Calculated properties

La₃Y₁₃O₂₄ in P1, #1 by DFT-r2SCAN → maximum longitudinal piezoelectric stress coefficient 0.17 C/m2, maximum longitudinal piezoelectric strain constant 0.7 pC/N, maximum piezoelectric strain constant in shear 1.1 pC/N, magnitude of the hydrostatic piezoelectric coefficient d_h 0.7 pC/N, maximum longitudinal piezoelectric voltage coefficient g_33* 6.0 mV m/N, maximum thickness-mode electromechanical coupling coefficient k_t² 0.1 %